Simulation summary

Q: What does DFT (r2SCAN) give for TiVWMn [F-43m]?
A: The absorptive part of the interband relative permittivity at 0.5 eV is 74, the absorptive part of the interband relative permittivity at 0.75 eV is 35, the absorptive part of the interband relative permittivity at 1 eV is 22, the absorptive part of the interband relative permittivity at 1.25 eV is 21, the absorptive part of the interband relative permittivity at 1.5 eV is 25 and the absorptive part of the interband relative permittivity at 2 eV is 36.

Task: estimate the r²SCAN+U result for MnBO₃ [R3̄].
Answer: energy above the convex hull 14 meV per atom and mass per unit volume 4.12 g/cm3

Task: estimate the DFT (r2SCAN) result for InZrHfSc [P4/nmm].
Answer: 3d-projected local density of states at the Fermi level per eV per scandium atom 1.07, 5d-projected local density of states at the Fermi level per eV per hafnium atom 0.87, 4d-projected local density of states at the Fermi level per eV per zirconium atom 0.89, 5s-projected local density of states at the Fermi level per eV per indium atom 0.028 and 5p-projected local density of states at the Fermi level per eV per indium atom 0.31

Q: What does DFT (r2SCAN) give for ZrTa2B4 [Immm]?
A: The N(EF) is 0.14 per eV per atom.

Task: estimate the RS-DDH result for Ta₂AlLuO₈ [Cmmm].
Answer: calculated direct band gap 4.448 eV

Q: What does r²SCAN with HSE06 band edges give for an Oᵢ center in forsterite (magnesium orthosilicate) (remark: further charges may be stable)?
A: The zero-phonon line for hole capture in charge state -2 is 3.67 eV, the relaxation energy E_rel (hole capture, initial charge -2) is 1.55 eV, the mean energy of the phonons coupled to hole capture by a centre of charge -2 is 57 meV, the lower bound to the Huang-Rhys S factor for hole capture at a centre in charge state -2 is 27.3, the classical barrier for nonradiative hole capture in charge state -2 is 0.73 eV and the luminescence band maximum for radiative capture of a hole by the defect with charge -2 is 2.13 eV.

Q: What does RPA+ on r²SCAN's orbitals give for interstitial molybdenum diffusion in diamond-cubic carbon (q=0) (remark: At the highest saddle the closed shell isn't the lowest electronic state; r2SCAN's gap at that k-point is only 0.31 eV in one structure, and the RPA is unsure at small gaps)?
A: The activation energy for 3D migration is 4.30 eV.

Task: estimate the DFT-PBEsol result for GaCaAsO [P6₃mc].
Answer: direction-averaged hole mass mh (harmonic mean) 0.210 m_e